First-principles data

With r²SCAN, we obtain for the (010) surface of ordered La2Br2.5Cl0.5 in C2/m, no. 12 (8.0 Å slab) an average nearest-neighbor distance ⟨dNN⟩ of 2.908 angstrom, a film thickness measured between the outermost atomic centers of 6.500 angstrom and a minimum interatomic distance of 2.739 angstrom. Calculations on the (101) surface of Hf4TiZn5 in P4/mmm (6.3 Å film) with r²SCAN yield an average nearest-neighbor distance ⟨dNN⟩ of 2.767 angstrom, a film thickness measured between the outermost atomic centers of 6.563 angstrom and a minimum interatomic distance of 2.684 angstrom. With PBEsol, we obtain for Fe3As2 in P-3m1 (on the lattice of Ru3As2) (remark: doubtful) an average nearest-neighbor distance ⟨dNN⟩ of 2.399 angstrom and a first-shell ⟨d⟩ at the Fe site of 2.474 angstrom. With r²SCAN, we obtain for the (110) surface of Rh4CoNi5 in C2/m (10.5 Å film) an average nearest-neighbor distance ⟨dNN⟩ of 2.482 angstrom, a film thickness measured between the outermost atomic centers of 9.721 angstrom and a minimum interatomic distance of 2.400 angstrom. Calculations on the (100) surface of GdScSi in I4/mmm, no. 139 (8.3 Å slab) with PBEsol yield an average nearest-neighbor distance ⟨dNN⟩ of 2.829 angstrom, a film thickness measured between the outermost atomic centers of 6.785 angstrom and a minimum interatomic distance of 2.681 angstrom. With HSE06, we obtain for the (010) surface of double perovskite Sc2MnNiO6 (10.7 Å slab) (remark: not the ground state) an average nearest-neighbor distance ⟨dNN⟩ of 1.911 angstrom, a film thickness measured between the outermost atomic centers of 9.768 angstrom and a minimum interatomic distance of 1.767 angstrom. With r²SCAN, we obtain for beta-Ag2CdI4 in I-42m, no. 121 (+2.4% biaxial (100) strain at constant perpendicular cell length) an average nearest-neighbor distance ⟨dNN⟩ of 2.842 angstrom, a shortest bond length from Ag to its first coordination sphere of 2.867 angstrom and a distance from silver to the furthest atom in its first coordination sphere of 2.870 angstrom. Calculations on GeBr3 in R-3 (on the lattice of GeI3) with HSE06+D3 yield an average nearest-neighbor distance ⟨dNN⟩ of 2.288 angstrom and a first-shell ⟨d⟩ at the Br site of 2.288 angstrom. Calculations on ordered Cs0.5K0.5LiS in P4mm, no. 99 (cell parameters taken from CsKLi2Se2) with r²SCAN yield an average nearest-neighbor distance ⟨dNN⟩ of 2.846 angstrom and a ⟨dNN⟩ (S site, 4-fold coordination) of 2.608 angstrom. Calculations on HfTi2Au in P4/mmm (on the lattice of HfZr2Au) with r²SCAN yield an average nearest-neighbor distance ⟨dNN⟩ of 3.028 angstrom and a ⟨dNN⟩ (Ti site, 12-fold coordination) of 3.115 angstrom. Calculations on Mo4ZnC2P in P-6m2 (on the lattice of Nb4ZnC2P) with r²SCAN yield an average nearest-neighbor distance ⟨dNN⟩ of 2.298 angstrom and a ⟨dNN⟩ (Mo site, 3-fold coordination) of 2.174 angstrom. Calculations on NbVF6 in I4/mmm, no. 139 (uniaxial ε_[110] = +1%, ε⊥ = 0) with PBEsol yield an average nearest-neighbor distance ⟨dNN⟩ of 1.987 angstrom, a shortest bond length from Nb to its first coordination sphere of 1.984 angstrom and a distance from niobium to the furthest atom in its first coordination sphere of 2.020 angstrom. Calculations on the (11-20) surface of trigonal Li2ZrF6 (10.0 Å slab) with HSE06 yield an average nearest-neighbor distance ⟨dNN⟩ of 1.938 angstrom, a film thickness measured between the outermost atomic centers of 8.889 angstrom and a minimum interatomic distance of 1.892 angstrom. Calculations on ZrSeS in P-4m2, no. 115 (uniaxial ε_[100] = +1%, ε⊥ = 0) with r²SCAN yield an average nearest-neighbor distance ⟨dNN⟩ of 2.604 angstrom, a shortest bond length from Zr to its first coordination sphere of 2.550 angstrom and a distance from zirconium to the furthest atom in its first coordination sphere of 2.728 angstrom. With HSE06+D3, we obtain for a sheet of ScOI in C2/m (2 layers) an average nearest-neighbor distance ⟨dNN⟩ of 2.406 angstrom, a thickness between the outermost atoms of 16.36 angstrom and an average interlayer distance d of 9.914 angstrom. With r²SCAN, we obtain for the (10-10) surface of Ru3PtGa4 in R-3m, no. 166 (6.1 Å slab) an average nearest-neighbor distance ⟨dNN⟩ of 2.532 angstrom, a film thickness measured between the outermost atomic centers of 4.949 angstrom and a minimum interatomic distance of 2.446 angstrom. With r²SCAN, we obtain for ZrIr2SiGe in I4mm (-4.5% uniaxial strain along [001], other dimensions held) an average nearest-neighbor distance ⟨dNN⟩ of 2.442 angstrom, a shortest bond length from Ir to its first coordination sphere of 2.338 angstrom and a distance from iridium to the furthest atom in its first coordination sphere of 2.412 angstrom. Calculations on the (001) surface of ZnGeO3 in Pnma (5.0 Å film) with HSE06 yield an average nearest-neighbor distance ⟨dNN⟩ of 1.848 angstrom, a film thickness measured between the outermost atomic centers of 4.173 angstrom and a minimum interatomic distance of 1.749 angstrom. With PBEsol, we obtain for W3Hf2Ta3C8 in P2/m (on the lattice of Cr3Hf2Ta3C8) an average nearest-neighbor distance ⟨dNN⟩ of 2.158 angstrom and a ⟨dNN⟩ (W site, 6-fold coordination) of 2.152 angstrom. With HSE06, we obtain for Mg2YSbO6 in R3, no. 146 (applied [0001]–[1-100] shear of +1.2%) an average nearest-neighbor distance ⟨dNN⟩ of 2.021 angstrom, a shortest bond length from Mg to its first coordination sphere of 2.015 angstrom and a distance from magnesium to the furthest atom in its first coordination sphere of 2.243 angstrom. Calculations on SrPbF4 in R-3m, no. 166 (cell parameters taken from SrCaF4) with r²SCAN yield an average nearest-neighbor distance ⟨dNN⟩ of 2.415 angstrom and a ⟨dNN⟩ (Pb site, 8-fold coordination) of 2.456 angstrom. Calculations on SrPt2Cu3 in P6/mmm, no. 191 (cell parameters taken from SrPt2Au3) with r²SCAN yield an average nearest-neighbor distance ⟨dNN⟩ of 2.838 angstrom and a ⟨dNN⟩ (Cu site, 8-fold coordination) of 2.780 angstrom. Calculations on La2Au in Pnnm, no. 58 (cell parameters taken from La2Ir) with r²SCAN yield an average nearest-neighbor distance ⟨dNN⟩ of 2.956 angstrom and a ⟨dNN⟩ (Au site, 6-fold coordination) of 2.990 angstrom. Calculations on VMo3S7Se in P3m1 (on the lattice of TaMo3S7Se) with r2SCAN+D3(BJ) yield an average nearest-neighbor distance ⟨dNN⟩ of 2.410 angstrom and a ⟨dNN⟩ (V site, 6-fold coordination) of 2.369 angstrom. Calculations on Hg4ZnSe2Te3 in Imm2 (+4.5% shear strain between [001] and [010]) with r²SCAN yield an average nearest-neighbor distance ⟨dNN⟩ of 2.701 angstrom, a shortest bond length from Te to its first coordination sphere of 2.644 angstrom and a distance from tellurium to the furthest atom in its first coordination sphere of 2.852 angstrom. With HSE06, we obtain for LiCu3ZrTe4 in P-43m, no. 215 (applied [001]–[110] shear of +1.2%) an average nearest-neighbor distance ⟨dNN⟩ of 2.684 angstrom, a shortest bond length from Li to its first coordination sphere of 2.680 angstrom and a distance from lithium to the furthest atom in its first coordination sphere of 2.681 angstrom. Calculations on HfS3 in P21/m (+3% uniaxial strain along [100], other dimensions held) with HSE06+D3 yield an average nearest-neighbor distance ⟨dNN⟩ of 2.310 angstrom, a shortest bond length from S to its first coordination sphere of 2.057 angstrom and a distance from sulfur to the furthest atom in its first coordination sphere of 2.756 angstrom. Calculations on PdNiSn4 in P4/mmm, no. 123 (cell parameters taken from PdAuSn4) with r²SCAN yield an average nearest-neighbor distance ⟨dNN⟩ of 2.840 angstrom and a ⟨dNN⟩ (Ni site, 8-fold coordination) of 2.830 angstrom. Calculations on Ag2AuI3Br2 in P-1, no. 2 (cell parameters taken from K2AuI3Br2) with r²SCAN yield an average nearest-neighbor distance ⟨dNN⟩ of 2.649 angstrom and a ⟨dNN⟩ (Ag site, 8-fold coordination) of 3.240 angstrom. Calculations on the (010) surface of ordered InP0.25As0.75 in Pmn2_1, no. 31 (17.1 Å slab) with HSE06 yield an average nearest-neighbor distance ⟨dNN⟩ of 2.599 angstrom, a film thickness measured between the outermost atomic centers of 15.51 angstrom and a minimum interatomic distance of 2.555 angstrom. With PBEsol, we obtain for a (11-20)-cut slab of Au2InSn (slab thickness of about 8 Å, indexed in the ordered cell, In atoms nearest the surface replaced with Al) an average nearest-neighbor distance ⟨dNN⟩ of 2.653 angstrom, a thickness between the outermost atoms of 5.625 angstrom and a nearest-neighbor distance between a substituted site and the rest of the film of 2.545 angstrom. Calculations on Y2RuPdZn in Imm2 (on the lattice of Y2RuNiZn) with r²SCAN yield an average nearest-neighbor distance ⟨dNN⟩ of 2.652 angstrom and a ⟨dNN⟩ (Pd site, 10-fold coordination) of 2.837 angstrom.